Simulation summary

Formula; Symmetry; Case; Functional; Result
wurtzite aluminum nitride; -; Al-site Ni; HSE06 hybrid DFT; emission width at 300 K (electron capture at charge 0) 0.61 eV
monoclinic SrP₂; P2₁/c; P-site C, crystallographic site 4e, x/a = 0.16, y/b = 0.69, z/c = 0.33; r2SCAN with HSE06 band edges; emission width at 300 K (hole capture at charge -1) 0.37 eV
tetragonal AGGS; I4̄; Ge-on-Ga antisite defect; r2SCAN with HSE06 band edges; emission width at 300 K (hole capture at charge 0) 0.46 eV